Calculated properties

Task: estimate the r2SCAN+U result for K3ZnNi2F9 (space group P-3m1).
Answer: energy above hull 2 meV/atom and density 4.00 g/cm³

Q: What does HSE06 give for vacancy-mediated sulfur diffusion on the oxygen sublattice in polar orthorhombic HfO2 (charge state +2) (remark: this method missed its lab check)?
A: The migration barrier (along [0 0 1]) is 1.61 eV.

Q: What does GLLB-SC give for InPd2Zr2P (space group I-42d, No. 122)?
A: The calculated smallest direct gap is 0.573 eV.

Q: What does PET-OMat-S+D3(BJ) (machine-learned potential) give for K5RbP2 (space group P3m1, No. 156)?
A: The lowest optical phonon at the zone centre (negative if imaginary) is 52.68 cm⁻¹.

Q: What does r2SCAN give for YAg2Au4Al (space group R-3m)?
A: The reflectance (450 nm) is 68 %, the reflectance (550 nm) is 72 %, the reflectance (633 nm) is 70 % and the reflectance (650 nm) is 70 %.

Q: What does SevenNet-0 (machine-learned potential) give for a neutral tin antisite on the silicon site (SnSi) (next to 2 C and 2 Ge) in SnSi7C2Ge6 (space group Imm2, No. 44) (32-atom cell, μi = μi(pure element)) (remark: doubtful: it relaxed to a cell whose proportions differ from the given one's by over 8%)?
A: The formation energy is 0.09 eV.

Q: What does RS-DDH give for LuSeF (space group P4/nmm, No. 129)?
A: The calculated smallest direct gap is 2.146 eV.

Q: What does r2SCAN give for a (103) slab of RhFeLaGe2 (space group I-4m2, No. 119) (Fe-terminated, with Ge beneath and, on the other side, Rh-terminated, with Ge beneath)?
A: The mean surface energy is 1.13 J/m² and the mean tensile surface stress averaged over directions is 0.5 N/m.

Q: What does r2SCAN give for PdSi31B16P16 (space group C2, No. 5)?
A: The volume is 15.2 Å³/atom.

Q: What does r2SCAN give for Cs2SiCl5I (space group I4mm)?
A: The lowest optical phonon at the zone centre (negative if imaginary) is 40.06 cm⁻¹, the mean electronic relative permittivity is 2.846, the long-wavelength refractive index (mean over directions) is 1.687 and the birefringence (extraordinary less ordinary index) is 0.040.

Task: estimate the r2SCAN result for an ultrathin sheet of Sn3MoSe8 (remark: not the ground state).
Answer: work function 5.70 eV

Task: estimate the PBEsol result for CoPbKH6 (space group Cm, No. 8).
Answer: calculated band gap 1.28 eV

Q: What does PBEsol+SOC give for In2AuPd (space group P4/mmm, No. 123)?
A: The density of states within about 0.2 eV of the Fermi level is 0.279 states/eV per atom and the mean Fermi velocity is 9.861 10⁵ m/s.

Q: What does r2SCAN give for La2NiPtC (space group P4/mmm)?
A: The nearest neighbours (Ni–C) is 1.81 Å, the nearest neighbours (La–C) is 2.66 Å and the nearest neighbours (La–Pt) is 3.21 Å.

Task: estimate the HSE06 result for C11b Cr2Al (space group I4/mmm) (+0.8% biaxial strain in the (110) plane).
Answer: lowest optical phonon at the zone centre (negative if imaginary) 245.2 cm⁻¹

Q: What does r2SCAN with HSE06 band edges give for an aluminum-on-silicon substitution (AlSi) in SnPt2Ti2Si (space group Pm, No. 6) (1a position (0.25, 0, 0.24), optimal growth conditions for forming this defect)?
A: The formation energy with Fermi level in mid gap is -0.28 eV.

Experiment gives AgAsSe2 (phase not stated) a formation enthalpy of -54.4 kJ/mol (298 K, EMF).
Q: What does r2SCAN give for AgAsSe2 (space group R-3m)?
A: The formation energy is -0.08 eV/atom.

Q: What does r2SCAN+rVV10 give for ZrY2Sb3 (space group I4/mmm, No. 139)?
A: The band centre from the Fermi level (filled shells, Sb 5p) is -2.98 eV.

Q: What does r2SCAN+rVV10 shifted to the HSE06 gap give for Cs2S2 (space group P41212, No. 92)?
A: The refractive index at 589 nm (across c) is 1.87 and the refractive index at 589 nm (along c) is 1.85.

Q: What does r2SCAN give for Pu3NiTl2O12 (space group C2/m, No. 12)?
A: The net magnetic moment is 0.33 μB/atom.

Task: estimate the r2SCAN+rVV10 result for Al10As4S9 (space group R3, No. 146).
Answer: density 2.78 g/cm³, energy above competing phases 36 meV/atom and cohesive energy 4.36 eV/atom

Task: estimate the r2SCAN result for KLiRhF6 (space group P312).
Answer: energy above hull 24 meV/atom, cohesive energy 3.88 eV/atom and density 3.21 g/cm³

Q: What does r2SCAN give for SnLi2S3 (space group C2/c, No. 15)?
A: The shear modulus is 33 GPa and the Young's modulus is 80 GPa.

Task: estimate the r2SCAN+rVV10 result for CH6N6O (space group P21/c, No. 14).
Answer: mean Bader charge (C) 1.85 e, mean Bader charge (H) 0.48 e, mean Bader charge (O) -1.29 e and mean Bader charge (N) -0.57 e

Q: What does r2SCAN give for Ga2Ag2Sr (space group P4/nmm, No. 129)?
A: The states at the Fermi level per eV per atom of its element (Sr 4d) is 0.55, the states at the Fermi level per eV per atom of its element (Ag 4d) is 0.075, the states at the Fermi level per eV per atom of its element (Ga 4s) is 0.052 and the states at the Fermi level per eV per atom of its element (Ga 4p) is 0.66.

Q: What does r2SCAN+rVV10 give for a cubic copper niobium sulfide (100)/orthorhombic Bi2TeO6(010) stack?
A: The shortest distance across is 1.98 Å.

Task: estimate the r2SCAN with HSE06 band edges result for Dy on La's site in monoclinic LaTaO4 (space group P21/c) (in the growth that favours it most) (remark: further charges may be stable).
Answer: formation energy with Fermi level in mid gap 0.48 eV

Task: estimate the r2SCAN result for SrBiVO5 (space group P-1).
Answer: volume 15.9 Å³/atom

Q: What does r2SCAN+rVV10 give for Cs2SnO12H6 (space group P-3)?
A: The field gradient Vzz (Cs) is 1.06 ×10²¹ V/m², the field gradient's asymmetry (Cs) is 0.00, the quadrupole coupling size (Cs) is 0.088 MHz, the highest NQR line (Cs) is 0.019 MHz, the field gradient Vzz (Sn) is -0.68 ×10²¹ V/m² and the field gradient's asymmetry (Sn) is 0.00.

Q: What does r2SCAN+rVV10 give for Ag2CaO4 (space group I41/a, No. 88)?
A: The density is 6.08 g/cm³, the energy above competing phases is -68 meV/atom and the cohesive energy is 4.01 eV/atom.

Task: estimate the r2SCAN+rVV10 result for CoAl(110) on Ta-ended TaN(10−11) (tungsten carbide structure).
Answer: work of separation 4.11 J/m², work of adhesion (at most twice the metal's surface energy) 4.11 J/m², contact angle 57 degrees and spacing 2.25 Å

Task: estimate the HSE06 result for an arsenic-on-germanium substitution neighboring an antimony-on-germanium substitution (AsGe–SbGe) in argutite (GeO2) (remark: shallow levels aren't counted).
Answer: highest stable charge 2 e and lowest stable charge 0 e